DFT results

Calculations on intermetallic Cu2AgSn in Fm-3m with DFT (r2SCAN) yield a magnetic moment of 0.00 μB per formula unit.
Calculations on the rubidium lithium sulfide RbLiS in P4/nmm with DFT (PBE) yield a magnetic moment of 0.00 μB per formula unit.